{"formula": "B-site ordered inverse spinel NiFe2O4", "sg": "P4122, #91", "case": "temperature: 300, mass of: Ni, mass: 180.0", "xc": "Boltzmann equation in r2SCAN+U, with Ni's mass set to 180", "remark": "without scattering by spins", "average lattice thermal conductivity at 300 K (BTE, r2SCAN+U) with the atomic mass of one element changed [W m⁻¹ K⁻¹]": 17.38, "maximum directional κ_lat at T = 300 K from the phonon BTE with r²SCAN+U force constants and an artificial mass for one element [W m⁻¹ K⁻¹]": 17.97, "r2SCAN+U BTE phonon thermal conductivity κ_ph in the direction of poorest heat conduction at 300 K, with one element's atomic mass changed [W m⁻¹ K⁻¹]": 17.08, "κ_L,max/κ_L,min at 300 K with the mass of one element modified (r²SCAN+U, BTE)": 1.05, "directionally averaged lattice thermal conductivity of the isotopically pure crystal at 300 K from the Boltzmann transport equation using r²SCAN+U, with an altered atomic mass for one element [W m⁻¹ K⁻¹]": 17.78, "lattice thermal conductivity along the a axis at 300 K from the Boltzmann transport equation using r²SCAN+U, with the mass of one element altered [W m⁻¹ K⁻¹]": 17.08}
{"formula": "NaFe2Rh3O8", "sg": "P4332, #212", "case": "temperature: 300, grain: 50, mass of: Na, mass: 6.9", "xc": "Boltzmann equation in r2SCAN+U, with Na's mass set to 6.9", "remark": "without scattering by spins", "average lattice thermal conductivity at 300 K (BTE, r2SCAN+U) with the atomic mass of one element changed [W m⁻¹ K⁻¹]": 31.92, "maximum directional κ_lat at T = 300 K from the phonon BTE with r²SCAN+U force constants and an artificial mass for one element [W m⁻¹ K⁻¹]": 31.92, "r2SCAN+U BTE phonon thermal conductivity κ_ph in the direction of poorest heat conduction at 300 K, with one element's atomic mass changed [W m⁻¹ K⁻¹]": 31.92, "κ_L,max/κ_L,min at 300 K with the mass of one element modified (r²SCAN+U, BTE)": 1.00, "directionally averaged lattice thermal conductivity of the isotopically pure crystal at 300 K from the Boltzmann transport equation using r²SCAN+U, with an altered atomic mass for one element [W m⁻¹ K⁻¹]": 31.97, "lattice thermal conductivity along the a axis at 300 K from the Boltzmann transport equation using r²SCAN+U, with the mass of one element altered [W m⁻¹ K⁻¹]": 31.92}